At the r2SCAN+rVV10 level, Hf₈B₃Te₆ (space group R3̄m, No. 166) shows a cell volume V (hexagonal axes, Z = 3) of 1077 Å³. According to BEEF-vdW, K₄Cu₃Ag (space group Pmm2, No. 25) has a volume of the unit cell (Z = 1) of 284.4 Å³. According to DFT-r2SCAN, Hf3VRh2 (space group P4/mmm) has a conventional cell volume (6 atoms) of 105.1 Å³. According to MACE-MPA-0 (machine-learned potential), SrCu₂Se₄ (space group I4₁/a, No. 88) has a conventional cell volume (28 atoms) of 701.1 Å³. According to PET-MAD-S 1.6 (machine-learned potential), TiMo₅CuAg (space group Pmm2, No. 25) has a cell volume of 120.8 Å³ and a number of formula units Z of 1. According to SevenNet-0 (machine-learned potential), Ru₂NiAl (space group Fm3̄m, No. 225) has a volume of the conventional unit cell of 210.8 Å³ and a number of atoms in the cell of 16. According to DFT-HSE06, LaB₃O₆ (space group C2/c, No. 15) has a unit cell volume of 422.8 Å³ and a number of formula units Z of 4. At the MACE-MPA-0 (machine-learned potential) level, Hf₈Ni (space group I4/mmm, No. 139) shows a conventional cell volume of 378.7 Å³ and a number of atoms in the cell of 18. At the DFT-r2SCAN level, ThCl4 (space group I41/a) shows a unit-cell volume of 546.4 Å³ and a number of formula units Z of 4. At the DFT-r2SCAN level, Sc2PbC (space group P63/mmc) shows a cell volume of 150.6 Å³, a number of atoms in the cell of 8 and a volume per atom of 18.83 Å³. At the DFT-r2SCAN level, Ta5W3 (space group R32) shows a volume of the unit cell (hexagonal axes) of 422.1 Å³ and a number of formula units Z of 3. At the DFT-r2SCAN level, LiSbO₃ (space group Pnna, No. 52) shows a conventional cell volume (Z = 4) of 216.6 Å³. At the SCAN level, BaMgPt₂Si (space group I4̄m2, No. 119) shows a unit-cell volume of 208.7 Å³ and a number of atoms in the cell of 10. According to DFT-r2SCAN, PaV2Si2C (space group I4/mmm) has a cell volume V (12 atoms) of 191.6 Å³. According to rVV10, Ge4SSe3 (space group Pm) has a cell volume V of 195.1 Å³ and a number of formula units Z of 1. At the r2SCAN+D4 level, Li₆BAs₃ (space group R3̄c, No. 167) shows a unit-cell volume (hexagonal axes, Z = 6) of 988.8 Å³ and a volume per atom of 16.48 Å³.